Calculations on monoclinic TlBr₂F (C2/m) with r2SCAN+rVV10 yield a layer ionisation energy of 7.74 eV, a layer electron affinity of 5.37 eV, a layer thickness between outermost nuclei of 3.32 Å, a layer spacing in the crystal of 6.26 Å and a shortest contact between layers of 3.67 Å. With r2SCAN+rVV10, we obtain for monoclinic Pb₂Ti₃O₈ (C2/m) a layer ionisation energy of 5.69 eV, a layer electron affinity of 2.73 eV, a layer thickness between outermost nuclei of 4.57 Å, a layer spacing in the crystal of 5.75 Å and a shortest contact between layers of 2.75 Å. Calculations on TiICl2 (P-1) with r2SCAN+U+rVV10 yield a layer ionisation energy of 6.50 eV, a layer electron affinity of 4.78 eV, a layer net moment of 1 μB per formula unit, a layer thickness between outermost nuclei of 3.30 Å, a layer spacing in the crystal of 6.36 Å and a shortest contact between layers of 3.87 Å.